[r²SCAN+rVV10] hexagonal In2BaP2 in P6_3/mmc, T = 300 K: frequency below which heat is carried in 100 nm grains (50%) = 66 cm-1, frequency below which heat is carried in 100 nm grains (90%) = 116 cm-1
[DFT (r2SCAN)] orthorhombic RhSr3Ge3 in Cmcm: mean Bader charge (Sr) = 1.31 e, mean Bader charge (Rh) = -0.91 e, mean Bader charge (Ge) = -1.01 e
[r²SCAN+U] AcMnAsO6 in P312: quadrupole coupling size (O) = 5.09 MHz, highest NQR line (O) = 1.35 MHz
[DFT (r2SCAN)] Ti5CuSb3 in P63/mcm, (10-11) surface, ending in half a plane of Ti2Cu over Sb: outer atoms move out from slab middle (Ti) = -0.39 Å, outer atoms move out from slab middle (Cu) = -0.04 Å
[hybrid DFT (HSE06)] tetragonal MgAg2GeO4 in I-4, (001) face, outermost layer a half layer of AgMg, subsurface 2 O, from the bulk band edges: surface electron affinity = 5.14 eV
[DFT (r2SCAN)] Y3Cu2Ga4 in C2/m: elastic constant (C11) = 166 GPa, elastic constant (C12) = 57.2 GPa, elastic constant (C13) = 33.4 GPa, elastic constant (C22) = 179 GPa, elastic constant (C23) = 54.6 GPa, elastic constant (C33) = 153 GPa
[DFT (r2SCAN)] monoclinic Sr3Si2As4 in C2/c: lattice thermal conductivity in its best direction at 300 K by the Boltzmann equation in r2SCAN = 3.82 W/(m K), share of the lattice thermal conductivity in r2SCAN at 300 K that is left in grains of 50 nm = 58.8 %
[DFT (r2SCAN)] tetragonal Ga8FeLu2 in P4/mmm: plasma frequency = 3.76 eV, rms Fermi velocity = 5.41 ×10⁵ m/s, resistivity times mean free path = 20.4 ×10⁻¹⁶ Ω m², lowest plasma frequency = 3.70 eV, highest plasma frequency = 3.79 eV, resistivity times mean free path along best axis = 20.1 ×10⁻¹⁶ Ω m²
[DFT (r2SCAN)] orthorhombic Fe7Ge4 in Cmcm: magnetisation = 1.03 T, spin polarisation at Fermi level = -60 %
[DFT (r2SCAN)] CsRbV2O6 in C2/c: hole mass (along b) = 10 m_e, hole mass (along a) = 13 m_e, hole mass (along c) = 49 m_e
[DFT (r2SCAN)] Ag8SF6 in R-3: electron mass (in the ab plane) = 0.39 m_e, electron mass (along c) = 0.42 m_e
[DFT (r2SCAN)] Sc2MoRu3 in Cmmm: absorption of a small sphere in water (400 to 700 nm) = 9.1 μm²/μm³, absorption of a small sphere in water (700 to 1350 nm) = 3.2 μm²/μm³